Calculated properties

r2SCAN predicts that BaGaN (Cmcm) has a density of 5.39 g/cm³, a cohesive energy of 3.86 eV/atom and a states at Fermi level of 0.233 per eV per atom.
r2SCAN gives Nb4RuRh3Ge4 (P-43m) a density of 8.46 g/cm³, an energy above competing phases of 51 meV/atom, a cohesive energy of 5.88 eV/atom and a states at Fermi level of 0.56 per eV per atom.